compound	space group	method	unit cell volume (Z = 1) [Å³]
NiAu	P4/mmm, #123	PET-OMat-S (machine-learned potential)	28.50